First-principles data

compound	symmetry	case	method	atomic volume [Å³/atom]
Zn2SeS	Pmc2_1	-	r2SCAN	21
Hf3Ti2SnB8	P3m1	-	PBEsol	11
NaPb2GaBr6	R3	-	r²SCAN+rVV10	34
Zr3TiC2In2	P3m1	-	PBEsol	17
Y9Sn4Se10	Cm	-	r2SCAN	26
InCdBiBr2Cl4	C2	-	r2SCAN	33
RbNaF2	P4/nmm	-	r2SCAN	18
B20 RuGe	P2_13	-3% uniaxial strain along [001]	PET-OMat-S (machine-learned potential)	15
ScAgSi	P2_1/m	-	r2SCAN	18
CaYC4	Cmmm	+2% uniaxial strain along [001]	r2SCAN	15
RbSnInBr4Cl2	C2	-	PBEsol	36
Ga5P3As2	C2	-	GFN1-xTB (tight binding)	23